[r²SCAN] Ag1 In1 Pd3 Sr1 in P-6m2: In 5p orbital occupancy per atom = 2.2, mean energy of the filled indium 5p states measured from the Fermi level = -3.08 eV
[r²SCAN] F6 K2 Na1 Sc1 in I4/m: effective mass of electrons = 29.00 m₀
[r²SCAN] B9 Cs2 Hg1 Se9 in P-1: incompressibility = 12 GPa
[r²SCAN] Ca2 La1 Zn9 in R-3m: rigidity modulus = 35.8 GPa, Young's modulus = 91.0 GPa, negative ratio of transverse to axial strain = 0.27, mass density = 5.99 g cm⁻³, B = 65.7 GPa, elastic anisotropy (universal index) = 0.12
[DFT-LDA] Ru4Pt in Immm (remark: doubtful: it includes the strain energy of another functional's geometry): formation energy from the elements = 0.1 eV per atom
[GGA-PBEsol] Al1 Pb1 Re1 in I4mm: lowest Γ-point phonon frequency excluding acoustic modes (imaginary reported as negative) = 104.2 cm-1
[r²SCAN with HSE06 band edges] Al8SbAs7 in F-43m, Mg on Al's site, site 16e at 0.13 0.13 0.13, in the growth that favours it most (remark: further charges may be stable): defect formation energy of the 0 charge state for EF at the valence band edge = 1.18 eV, defect formation energy of the -1 charge state for EF at the valence band edge = 1.64 eV
[r²SCAN+rVV10] LaAsO3 in R-3m: mean atomic volume = 19 Å^3/atom
[r²SCAN + spin-orbit coupling] Ge1 V3 in P4/mmm: MAE = 0.0072 meV per magnetic atom
[r²SCAN] NiAs-type chromium monoantimonide (0001) surface, a half layer of Sb termination above Cr: surface energy = 1.3 J/m^2
[PET-MAD-S 1.6 (machine-learned potential)] O6 Pb1 Ra1 Te1 in P312: lowest Γ-point phonon frequency excluding acoustic modes (imaginary reported as negative) = 77.98 cm-1
[r²SCAN] beta-trigermanium tetranitride: mass density = 5.27 g cm⁻³, E_coh = 4.56 eV per atom; vs observed: Ge3N4 (rhombohedral, R-3): density 5.25 g/cm³ (pycnometry)
[HSE] potassamide in P21/m: theoretical energy band gap = 3.7 eV
[r²SCAN+D3(BJ)] GeS2 in Ibam: mass density = 2.930 g cm⁻³, mean distance to the closest neighbouring atom = 2.227 Å, lattice constant a = 5.939 Å, b-axis lattice constant = 8.915 Å, lattice parameter c = 5.855 Å, mean distance between the germanium site and the 4 closest atoms = 2.227 Å; vs observed: GeS2 (orthorhombic, Fdd2): density 3.01 g/cm³
[r²SCAN] Li2Mn2As2H in I4/mmm: mean net atomic charge of Li from Bader analysis = 0.89 e, mean net atomic charge of Mn from Bader analysis = 0.77 e, mean net atomic charge of As from Bader analysis = -1.37 e, mean net atomic charge of H from Bader analysis = -0.57 e
[SevenNet-0 (machine-learned potential)] Au1 Cu1 Pd2 V6 in Amm2: mean atomic volume = 14 Å^3/atom
[r²SCAN] Pd9 Sc1 Zr2 in P4/mmm: lightness (L*) = 84, colour parameter a* = -2, CIE b* = -3, C* (CIELAB color) = 3
[r²SCAN+rVV10] Ba2PtGaN in P21/m: formation energy from the elements = -0.8 eV per atom
[HSE] ditungsten trinitride in P31: theoretical energy gap including spin-orbit interaction = 0.00 eV
[HSE12s] Bi2 P2 Ta1 Ti3 in P3m1: near-Fermi-level density of states (DOS, window half-width ≈ 0.2 eV) = 0.336 states/eV per atom
[r²SCAN+U+rVV10 shifted to the HSE06 gap] Ag1 Cl8 Co2 Cs1 in P1: lowest photon energy with direct absorption coefficient α_dir ≥ 10 μm⁻¹ = 1.72 eV, ideal solar cell efficiency η (thickness L = 0.5 μm, direct absorption) = 28.5 %
[r²SCAN+U] Cr1 Cu2 Ga1 O4 in P-3m1: distance between the nearest copper and oxygen atoms = 1.83 Å, distance between the nearest chromium and oxygen atoms = 1.99 Å, distance between the nearest gallium and oxygen atoms = 1.99 Å
[r²SCAN+rVV10] RbBr(110) deposited on Ge(110), fit 2: work of interfacial separation = 0.364 J/m^2, minimum distance across the interface d_min = 2.63 Å, potential step due to the interface dipole = -1.80 eV
[r²SCAN+rVV10 with HSE06 band edges] Cd4 S3 Se1 in R3m, S(Cd) defect, site 3a at 0 0 0.5, in the growth that favours it most (remark: further charges may be stable): defect formation energy of the +2 charge state for EF at the valence band edge = 2.05 eV, defect formation energy of the +1 charge state for EF at the valence band edge = 1.88 eV, defect formation energy of the 0 charge state for EF at the valence band edge = 2.27 eV, defect formation energy of the -1 charge state for EF at the valence band edge = 3.63 eV, defect formation energy of the -2 charge state for EF at the valence band edge = 5.28 eV